{"formula": "RbPbIO6", "sg": "P6322, #182", "case": "300 K", "xc": "DFT-r2SCAN", "intragranular κ_lat along the a axis (grain size 100 nm) [W/(m·K)]": 2.5, "single-grain lattice thermal conductivity κ_l (b axis, 100 nm grain) [W/(m·K)]": 2.5, "lattice thermal conductivity along the c axis within a single 100 nm grain [W/(m·K)]": 0.66}
{"formula": "strontium aluminum nitride Sr3Al3N5", "sg": "P-1, #2", "case": "600 K", "xc": "DFT-r2SCAN", "intragranular κ_lat along the a axis (grain size 100 nm) [W/(m·K)]": 2.2, "single-grain lattice thermal conductivity κ_l (b axis, 100 nm grain) [W/(m·K)]": 2.1, "lattice thermal conductivity along the c axis within a single 100 nm grain [W/(m·K)]": 2.5}
{"formula": "FeScTeO6", "sg": "P42nm, #102", "case": "300 K", "xc": "r2SCAN+U", "intragranular κ_lat along the a axis (grain size 100 nm) [W/(m·K)]": 8.6, "single-grain lattice thermal conductivity κ_l (b axis, 100 nm grain) [W/(m·K)]": 8.6, "lattice thermal conductivity along the c axis within a single 100 nm grain [W/(m·K)]": 8.0}
{"formula": "sodium yttrium scandium selenide Na3Y2ScSe6", "sg": "C2/m, #12", "case": "300 K", "xc": "r2SCAN+rVV10", "intragranular κ_lat along the a axis (grain size 100 nm) [W/(m·K)]": 3.5, "single-grain lattice thermal conductivity κ_l (b axis, 100 nm grain) [W/(m·K)]": 3.2, "lattice thermal conductivity along the c axis within a single 100 nm grain [W/(m·K)]": 1.6}
{"formula": "strontium cerium oxide Sr2CeO4", "sg": "Pbam, #55", "case": "300 K", "xc": "DFT-r2SCAN", "intragranular κ_lat along the a axis (grain size 100 nm) [W/(m·K)]": 3.5, "single-grain lattice thermal conductivity κ_l (b axis, 100 nm grain) [W/(m·K)]": 3.4, "lattice thermal conductivity along the c axis within a single 100 nm grain [W/(m·K)]": 5.6}
{"formula": "CsLi2BS3", "sg": "Pnma", "case": "at 300 K", "xc": "DFT-r2SCAN", "intragranular κ_lat along the a axis (grain size 100 nm) [W/(m·K)]": 0.50, "single-grain lattice thermal conductivity κ_l (b axis, 100 nm grain) [W/(m·K)]": 0.63, "lattice thermal conductivity along the c axis within a single 100 nm grain [W/(m·K)]": 0.55}
{"formula": "silver manganese tin selenide AgMnSnSe4", "sg": "Imma, #74", "case": "300 K", "xc": "DFT-r2SCAN", "remark": "metallic, and in good metals electrons carry most of the heat; the lattice part leaves out scattering by electrons, so may be too high", "intragranular κ_lat along the a axis (grain size 100 nm) [W/(m·K)]": 0.98, "single-grain lattice thermal conductivity κ_l (b axis, 100 nm grain) [W/(m·K)]": 1.4, "lattice thermal conductivity along the c axis within a single 100 nm grain [W/(m·K)]": 1.0}
{"formula": "strontium silver oxide SrAg6O4", "sg": "Pnna, #52", "case": "300 K", "xc": "DFT-r2SCAN", "intragranular κ_lat along the a axis (grain size 100 nm) [W/(m·K)]": 0.56, "single-grain lattice thermal conductivity κ_l (b axis, 100 nm grain) [W/(m·K)]": 0.63, "lattice thermal conductivity along the c axis within a single 100 nm grain [W/(m·K)]": 0.66}
{"formula": "Nb2Co2AlSb", "sg": "I-42d", "case": "at 600 K", "xc": "DFT-r2SCAN", "intragranular κ_lat along the a axis (grain size 100 nm) [W/(m·K)]": 5.9, "single-grain lattice thermal conductivity κ_l (b axis, 100 nm grain) [W/(m·K)]": 5.9, "lattice thermal conductivity along the c axis within a single 100 nm grain [W/(m·K)]": 5.1}
{"formula": "Mg6ZnVO8", "sg": "P4/mmm", "case": "at 300 K", "xc": "r2SCAN+U", "intragranular κ_lat along the a axis (grain size 100 nm) [W/(m·K)]": 12, "single-grain lattice thermal conductivity κ_l (b axis, 100 nm grain) [W/(m·K)]": 12, "lattice thermal conductivity along the c axis within a single 100 nm grain [W/(m·K)]": 7.5}
{"formula": "Lu2GeO5", "sg": "P21/c, #14", "case": "300 K", "xc": "DFT-r2SCAN", "intragranular κ_lat along the a axis (grain size 100 nm) [W/(m·K)]": 1.8, "single-grain lattice thermal conductivity κ_l (b axis, 100 nm grain) [W/(m·K)]": 2.5, "lattice thermal conductivity along the c axis within a single 100 nm grain [W/(m·K)]": 2.2}
{"formula": "NdMn2O5", "sg": "Pbam", "case": "at 300 K", "xc": "r2SCAN+U", "intragranular κ_lat along the a axis (grain size 100 nm) [W/(m·K)]": 4.7, "single-grain lattice thermal conductivity κ_l (b axis, 100 nm grain) [W/(m·K)]": 6.5, "lattice thermal conductivity along the c axis within a single 100 nm grain [W/(m·K)]": 8.1}
{"formula": "cobalt manganese selenide Co2MnSe4", "sg": "C2/m, #12", "case": "300 K", "xc": "DFT-r2SCAN", "remark": "metallic, and in good metals electrons carry most of the heat; the lattice part leaves out scattering by electrons, so may be too high", "intragranular κ_lat along the a axis (grain size 100 nm) [W/(m·K)]": 2.2, "single-grain lattice thermal conductivity κ_l (b axis, 100 nm grain) [W/(m·K)]": 4.6, "lattice thermal conductivity along the c axis within a single 100 nm grain [W/(m·K)]": 3.2}
{"formula": "M-TbTaO4", "case": "300 K", "xc": "DFT-r2SCAN", "intragranular κ_lat along the a axis (grain size 100 nm) [W/(m·K)]": 4.9, "single-grain lattice thermal conductivity κ_l (b axis, 100 nm grain) [W/(m·K)]": 3.0, "lattice thermal conductivity along the c axis within a single 100 nm grain [W/(m·K)]": 4.8}
{"formula": "AuAsO3", "sg": "C2/m, #12", "case": "300 K", "xc": "DFT-r2SCAN", "intragranular κ_lat along the a axis (grain size 100 nm) [W/(m·K)]": 11, "single-grain lattice thermal conductivity κ_l (b axis, 100 nm grain) [W/(m·K)]": 9.0, "lattice thermal conductivity along the c axis within a single 100 nm grain [W/(m·K)]": 9.7}
{"formula": "Ba3In2As4", "sg": "C2/c", "case": "at 300 K", "xc": "r2SCAN+rVV10", "intragranular κ_lat along the a axis (grain size 100 nm) [W/(m·K)]": 0.84, "single-grain lattice thermal conductivity κ_l (b axis, 100 nm grain) [W/(m·K)]": 0.90, "lattice thermal conductivity along the c axis within a single 100 nm grain [W/(m·K)]": 0.71}
{"formula": "silver aluminum tin telluride AgAlSnTe4", "sg": "I-4, #82", "case": "300 K", "xc": "r2SCAN+rVV10", "intragranular κ_lat along the a axis (grain size 100 nm) [W/(m·K)]": 1.3, "single-grain lattice thermal conductivity κ_l (b axis, 100 nm grain) [W/(m·K)]": 1.3, "lattice thermal conductivity along the c axis within a single 100 nm grain [W/(m·K)]": 1.4}
{"formula": "La2Pd2AsPO2", "sg": "P4mm, #99", "case": "300 K", "xc": "DFT-r2SCAN", "remark": "metallic, and in good metals electrons carry most of the heat; the lattice part leaves out scattering by electrons, so may be too high", "intragranular κ_lat along the a axis (grain size 100 nm) [W/(m·K)]": 3.4, "single-grain lattice thermal conductivity κ_l (b axis, 100 nm grain) [W/(m·K)]": 3.4, "lattice thermal conductivity along the c axis within a single 100 nm grain [W/(m·K)]": 0.88}
{"formula": "YbBi2O4Cl", "sg": "P4/mmm, #123", "case": "300 K", "xc": "DFT-r2SCAN", "intragranular κ_lat along the a axis (grain size 100 nm) [W/(m·K)]": 7.6, "single-grain lattice thermal conductivity κ_l (b axis, 100 nm grain) [W/(m·K)]": 7.6, "lattice thermal conductivity along the c axis within a single 100 nm grain [W/(m·K)]": 0.88}
{"formula": "chromium niobium oxide CrNbO4", "sg": "I41md, #109", "case": "300 K", "xc": "r2SCAN+U", "intragranular κ_lat along the a axis (grain size 100 nm) [W/(m·K)]": 5.9, "single-grain lattice thermal conductivity κ_l (b axis, 100 nm grain) [W/(m·K)]": 5.9, "lattice thermal conductivity along the c axis within a single 100 nm grain [W/(m·K)]": 7.4}
{"formula": "aluminum vanadium oxide Al4VO7", "sg": "Cmcm, #63", "case": "300 K", "xc": "r2SCAN+U", "intragranular κ_lat along the a axis (grain size 100 nm) [W/(m·K)]": 7.8, "single-grain lattice thermal conductivity κ_l (b axis, 100 nm grain) [W/(m·K)]": 8.2, "lattice thermal conductivity along the c axis within a single 100 nm grain [W/(m·K)]": 13}
{"formula": "ruthenium iridium fluoride RuIrF6", "sg": "P312, #149", "case": "600 K", "xc": "DFT-r2SCAN", "intragranular κ_lat along the a axis (grain size 100 nm) [W/(m·K)]": 2.9, "single-grain lattice thermal conductivity κ_l (b axis, 100 nm grain) [W/(m·K)]": 2.9, "lattice thermal conductivity along the c axis within a single 100 nm grain [W/(m·K)]": 4.7}
{"formula": "Sr2SiO3Cl2", "sg": "I4/m", "case": "at 300 K", "xc": "DFT-r2SCAN", "intragranular κ_lat along the a axis (grain size 100 nm) [W/(m·K)]": 0.82, "single-grain lattice thermal conductivity κ_l (b axis, 100 nm grain) [W/(m·K)]": 0.82, "lattice thermal conductivity along the c axis within a single 100 nm grain [W/(m·K)]": 0.91}
{"formula": "AgPtF6", "sg": "P-1", "case": "at 300 K", "xc": "DFT-r2SCAN", "intragranular κ_lat along the a axis (grain size 100 nm) [W/(m·K)]": 1.2, "single-grain lattice thermal conductivity κ_l (b axis, 100 nm grain) [W/(m·K)]": 2.0, "lattice thermal conductivity along the c axis within a single 100 nm grain [W/(m·K)]": 2.0}
{"formula": "potassium neodymium tungsten oxide KNdW2O8", "sg": "C2/m, #12", "case": "600 K", "xc": "DFT-r2SCAN", "intragranular κ_lat along the a axis (grain size 100 nm) [W/(m·K)]": 1.5, "single-grain lattice thermal conductivity κ_l (b axis, 100 nm grain) [W/(m·K)]": 1.3, "lattice thermal conductivity along the c axis within a single 100 nm grain [W/(m·K)]": 1.5}
{"formula": "scandium tantalum oxide ScTaO4", "sg": "Pnc2, #30", "case": "600 K", "xc": "DFT-r2SCAN", "intragranular κ_lat along the a axis (grain size 100 nm) [W/(m·K)]": 3.6, "single-grain lattice thermal conductivity κ_l (b axis, 100 nm grain) [W/(m·K)]": 3.9, "lattice thermal conductivity along the c axis within a single 100 nm grain [W/(m·K)]": 3.3}
{"formula": "holmium gallium oxide Ho3GaO6", "sg": "Cmc21, #36", "case": "300 K", "xc": "DFT-r2SCAN", "intragranular κ_lat along the a axis (grain size 100 nm) [W/(m·K)]": 3.3, "single-grain lattice thermal conductivity κ_l (b axis, 100 nm grain) [W/(m·K)]": 3.0, "lattice thermal conductivity along the c axis within a single 100 nm grain [W/(m·K)]": 4.4}
{"formula": "double perovskite Sr2InTaO6", "case": "600 K", "xc": "DFT-r2SCAN", "intragranular κ_lat along the a axis (grain size 100 nm) [W/(m·K)]": 2.0, "single-grain lattice thermal conductivity κ_l (b axis, 100 nm grain) [W/(m·K)]": 2.0, "lattice thermal conductivity along the c axis within a single 100 nm grain [W/(m·K)]": 2.1}
{"formula": "nickel vanadium oxide NiVO3", "sg": "P-1, #2", "case": "600 K", "xc": "r2SCAN+U", "intragranular κ_lat along the a axis (grain size 100 nm) [W/(m·K)]": 4.7, "single-grain lattice thermal conductivity κ_l (b axis, 100 nm grain) [W/(m·K)]": 4.4, "lattice thermal conductivity along the c axis within a single 100 nm grain [W/(m·K)]": 4.3}
{"formula": "BaCaP4O12", "sg": "P21/c, #14", "case": "300 K", "xc": "DFT-r2SCAN", "single-grain lattice thermal conductivity κ_l (b axis, 100 nm grain) [W/(m·K)]": 0.65}
{"formula": "BaCr(PO4)2", "sg": "C2/m", "case": "at 300 K", "xc": "r2SCAN+U", "intragranular κ_lat along the a axis (grain size 100 nm) [W/(m·K)]": 2.4, "single-grain lattice thermal conductivity κ_l (b axis, 100 nm grain) [W/(m·K)]": 4.0, "lattice thermal conductivity along the c axis within a single 100 nm grain [W/(m·K)]": 1.5}
{"formula": "cobalt manganese oxide CoMn3O8", "sg": "R-3m, #166", "case": "300 K", "xc": "r2SCAN+U+rVV10", "intragranular κ_lat along the a axis (grain size 100 nm) [W/(m·K)]": 72, "single-grain lattice thermal conductivity κ_l (b axis, 100 nm grain) [W/(m·K)]": 72, "lattice thermal conductivity along the c axis within a single 100 nm grain [W/(m·K)]": 2.6}